Computed values

Q: What does hybrid DFT (HSE06) give for the complex formed by As at a substitutional site and Pt at a substitutional site in silicon-I (remark: another spin is within 0.1 eV)?
A: The total spin moment for q = -1 is 2 Bohr magnetons.